Computed values

DFT-r2SCAN predicts that V5Ge2Si in No. 140 has an average partial charge on vanadium by Bader partitioning of 0.76 e, an average partial charge on germanium by Bader partitioning of -1.31 e and an average partial charge on silicon by Bader partitioning of -1.17 e.
DFT-r2SCAN gives RuV2Si in No. 40 a C11 of 429 GPa, a C12 of 156 GPa, a C13 of 141 GPa, a C22 of 406 GPa, a C23 of 179 GPa and a C33 of 427 GPa.
r²SCAN with HSE06's shift gives amorphous Al63Hf37 oxide (remark: a learned potential made the glass) a calculated Tauc gap of 5.876 eV and a refractive index at 633 nm of 1.843.
r²SCAN shifted to the HSE06 gap gives Sr2BN2F in No. 62 a direct absorption edge (α = 1 μm⁻¹) of 4.59 eV, a calculated absorption threshold measured from the band-gap energy of 0.85 eV, a direct absorption edge (α = 10 μm⁻¹) of 4.76 eV, a direct absorption coefficient at 589 nm of 0.00 per μm and a η_max of an ideal 0.5 μm thick solar cell (direct transitions only) of 0.0 %.